Simulation summary

Within r2SCAN+D3(BJ)-ATM, Y2TiNbSi2 (P-4m2) is found to have a volume of the unit cell (6 atoms) of 122.6 Å³.